Calculated properties

GaB₂As₃ (space group No. 8) was studied in PET-OMat-S (machine-learned potential), where its unit cell volume (Z = 2) equals 201.5 Å³.
PtMo₃SeS₃Te₄ (space group No. 160) was studied in DFT-PBEsol, where its cell volume (hexagonal axes) equals 788.3 Å³ and its number of formula units Z equals 3.
BiRhBaO₆ (space group No. 163) was studied in DFT-r2SCAN, where its unit-cell volume (Z = 2) equals 292.4 Å³.
In₄AgNi (space group No. 123) was studied in SevenNet-l3i5 (machine-learned potential), where its cell volume V (Z = 1) equals 137.5 Å³.
Within DFT-PBEsol, NbZr₂Li₂N₄ (space group No. 166) is found to have a unit-cell volume (hexagonal axes) of 281.9 Å³ and a number of formula units Z of 3.
Within PET-MAD-S 1.6 (machine-learned potential), CaI₂ (space group No. 189) is found to have a unit cell volume of 313.9 Å³, a number of atoms in the cell of 9 and a volume per atom of 34.87 Å³.
Na₂CN₂ (space group No. 205) was studied in DFT-r2SCAN, where its volume of the unit cell (20 atoms) equals 297.2 Å³.
Within DFT-r2SCAN, PdAlTe4 (space group P-1) (remark: doubtful: this method may have relaxed the cell to another structure than the given one) is found to have a unit cell volume of 159.4 Å³, a number of atoms in the cell of 6 and a volume per atom of 26.56 Å³.
Within DFT-r2SCAN, PbTlZr₁₆C₈Te₆ (space group No. 38) is found to have a volume of the unit cell (Z = 2) of 1173 Å³.
Au₂KAs (space group No. 129) was studied in DFT-r2SCAN, where its cell volume V equals 211.1 Å³ and its number of formula units Z equals 2.
Pb₄SSe₂Te (space group No. 22) was studied in PET-MAD-S 1.6 (machine-learned potential), where its unit cell volume equals 972.1 Å³ and its number of formula units Z equals 4.
Within DFT-r2SCAN, Bi₅NbLa₃ (space group No. 193) is found to have a volume of the unit cell (Z = 2) of 539.8 Å³.